First-principles data

a film of Hf (10-11) (P6_3/mmc) on HfSiO4 (100) (I4_1/amd) was studied in r2SCAN+rVV10 (remark: this method failed a lab check: work of separation), where its work of separation equals 1.84 J m-2.

Within r2SCAN+rVV10, P4mm BaTiO3(100) on R-3m YOF(0001) is found to have a work of separation of 0.556 J m-2, a minimum atom–atom distance between film and substrate of 2.07 Å and an interface dipole (ID) of 0.272 eV.

a film of Pd (100) (Fm-3m) on Ba2ZrS4 (001) (I4/mmm) was studied in r2SCAN+rVV10 (remark: this method failed a lab check: work of separation), where its work of separation equals 1.69 J m-2.

Within r2SCAN+rVV10, a film of VN (100) (Fm-3m) on SrSnO3 (010) (Pnma) (remark: this method failed a lab check: work of separation) is found to have a work of separation of 2.19 J m-2.

Within r2SCAN+rVV10, a film of Ca4P2O (001) (I4/mmm) on BaSnO3 (100) (Pm-3m) is found to have a work of separation of 2.09 J m-2, a minimum atom–atom distance between film and substrate of 2.32 Å and an interface dipole (ID) of 0.134 eV.

a film of PbZrO3 (100) (Pbam) on RuSi (110) (P2_13) was studied in r2SCAN+rVV10, where its work of separation equals 1.03 J m-2, its minimum atom–atom distance between film and substrate equals 1.73 Å and its interface dipole (ID) equals -1.11 eV.

P21/m MoTe2(001) on Fm-3m Li2Te(111) was studied in r2SCAN+rVV10 (remark: this method failed a lab check: work of separation), where its work of separation equals 0.267 J m-2.

Nb (110) on a Zr-terminated CaZrO3 (010) substrate was studied in r2SCAN+rVV10 (remark: this method failed a lab check: a work of adhesion's change between two substrates), where its work of separation equals 2.01 J m-2, its W_adh (upper limit 2 × metal surface energy) equals 2.01 J m-2 and its contact angle (CA) equals 101 deg.

Within r2SCAN+rVV10, a film of AlInAs2 (100) (P-4m2) [zincblende (110)] on InGa3N4 (010) (Cm) [wurtzite (11-20)] is found to have a work of separation of 1.56 J m-2, a minimum atom–atom distance between film and substrate of 1.82 Å and an interface dipole (ID) of 0.31 eV.

Within r2SCAN+rVV10, a film of LaB6 (111) (Pm-3m) on TaN (11-20) (P-6m2) is found to have a work of separation of 3.31 J m-2, a minimum atom–atom distance between film and substrate of 2.24 Å and a work function of LaB6 minus that of TaN of -0.75 eV.

a film of RbI (100) (Fm-3m) on Ga2AsP (100) (P-4m2) [zincblende (110)] was studied in r2SCAN+rVV10, where its work of separation equals 0.23 J m-2, its minimum atom–atom distance between film and substrate equals 2.76 Å and its interface dipole (ID) equals -0.79 eV.

a film of KBr (100) (Fm-3m) on LaOBr (001) (P4/nmm) was studied in r2SCAN+rVV10, where its work of separation equals 0.161 J m-2, its minimum atom–atom distance between film and substrate equals 3.45 Å and its interface dipole (ID) equals 0.0558 eV.